Compound  Symmetry  Theory  Resistivity–mean free path product along the worst axis [×10⁻¹⁶ Ω m²]
LaPdSnGe  Cmcm, #63  r2SCAN  43.1